Calculations on ZnHgS2 (Pmn21) with GGA-PBEsol yield a mean electron effective mass of 0.08 electron masses. Calculations on tetragonal Sb1 Te1 Y2 (P4/mmm) with r2SCAN+rVV10 yield an elastic constant (C11) of 118 GPa, an elastic constant (C12) of 68.8 GPa, an elastic constant (C13) of 16.7 GPa, an elastic constant (C33) of 172 GPa, an elastic constant (C44) of 24.9 GPa and an elastic constant (C66) of 76.5 GPa. Calculations on Ti(10-11) [P6$_{3}$/mmc] on top of PbTiO$_{3}$(100) [P4mm] with r2SCAN+rVV10 (remark: this method failed a lab check: work of separation) yield a work of separation of 3.46 J/m². With r²SCAN, we obtain for the (010) facet of orthorhombic Cd1 Sb2 (Pna2$_{1}$) a surface energy of 0.4 J/m². With r2SCAN shifted to the HSE06 gap + SOC, we obtain for rhombohedral Ba2 F9 Fr1 Zn2 (R3m) an onset of direct absorption at 1 per μm of 7.45 eV, a computed onset above band gap of 0.50 eV, an onset of direct absorption at 10 per μm of 8.73 eV, a direct absorption at 589 nm of 0.00 per μm and an efficiency of an ideal solar cell 0.5 μm thick by direct absorption of 0.0 %. With r²SCAN, we obtain for tetragonal Mo2 Nb1 Ta1 (P4/mmm) a colour CIELAB (L*) of 78, a colour CIELAB (a*) of 3, a colour CIELAB (b*) of -1 and a colour CIELAB (C*) of 3. Calculations on α-selenium(IV) oxide (at 300 K) with r2SCAN+rVV10 yield a lattice thermal conductivity of 2.5 W/(m K), an isotopically pure lattice thermal conductivity of 2.5 W/(m K), a lattice thermal conductivity in 100 nm grains of 2.2 W/(m K), a lattice thermal diffusivity of 1.2 mm²/s, an isochoric heat capacity of 2.16 MJ/(m³ K) and a heat capacity weighted anharmonic linewidth percent of frequency of 3.1. With r²SCAN, we obtain for a Pt$_{3}$Pd/a-HfO$_{2}$ gate stack (remark: a learned potential made the glass; this method failed a lab check: effective work function on HfO₂) an effective work function of 5.10 eV.